Computed values

[TM] CdSbO3 (R3, No. 146): cell volume (hexagonal axes) = 405.6 Å³, number of atoms in the cell = 30, volume per atom = 13.52 Å³
[DFT (r2SCAN)] MgY2InO (P4/mmm, No. 123): cell volume = 109.9 Å³, number of atoms in the cell = 5, volume per atom = 21.98 Å³
[DFT (PBEsol)] K2CaC2O6 (R-3m): cell volume (hexagonal axes) = 450.5 Å³, number of formula units Z = 3
[PET-MAD-S 1.6 (machine-learned potential)] La7Bi3N2 (Cmmm, No. 65): cell volume = 664.1 Å³, number of atoms in the cell = 24
[PET-OMat-S (machine-learned potential)] TiO3 (R-3m) (remark: doubtful: it relaxed to a cell whose proportions differ from the given one's by over 8%): cell volume (hexagonal axes) = 175.4 Å³, number of formula units Z = 3
[DFT-LDA] CdI2-type HfS2: cell volume = 62.08 Å³, number of formula units Z = 1, volume per atom = 20.69 Å³
[DFT (PBEsol)] AuCuInGaTe4 (I-4, No. 82): cell volume = 472.1 Å³, number of formula units Z = 2
[r2SCAN+U] FeSbO3 (P21/c): cell volume = 618.0 Å³, number of formula units Z = 8, volume per atom = 15.45 Å³